First-principles data

| formula | space group | theory | result |
|---|---|---|---|
| hexagonal ErCoPb | P63mc | DFT (PBE) | cell volume V (Z = 8) 497.8 Å³ |
| triclinic Zn7Be5Si6O24 | P1 | hybrid DFT (HSE06) | cell volume V 454.0 Å³; number of formula units Z 1; volume per atom 10.81 Å³ |
| tetragonal Hg2SSe | I-42d | Stillinger-Weber (force field) | cell volume V 425.3 Å³; number of formula units Z 4; volume per atom 26.58 Å³ |
| monoclinic AgCdInS3 | Cm | DFT (r2SCAN) | cell volume V (Z = 2) 299.0 Å³ |
| monoclinic ScAsS3 | P21/m | r2SCAN+rVV10 | cell volume V (Z = 2) 219.4 Å³ |
| ZrTe5 | Cmcm | PET-OMat-S+D3(BJ) (machine-learned potential) | cell volume V 767.8 Å³; number of formula units Z 4 |
| hexagonal AlBO3 | P6322 | DFT (r2SCAN) | cell volume V (10 atoms) 80.50 Å³ |
| PdIn | Pm-3m | DFT (PBE) | cell volume V 35.92 Å³; number of atoms in the cell 2 |
| LuOF | R-3m | r2SCAN+rVV10 | cell volume V (hexagonal axes) 220.5 Å³; number of formula units Z 6 |
| fcc Ir | Fm-3m | SevenNet-l3i5 (machine-learned potential) | cell volume V 58.23 Å³; number of atoms in the cell 4 |
| C3IN | P21/m | r2SCAN+D4+SOC | cell volume V (Z = 2) 214.0 Å³ |
| tetragonal ordered Hf0.5Zr0.5IrCoIn | P-4m2 | DFT (r2SCAN) | cell volume V 131.4 Å³; number of atoms in the cell 8 |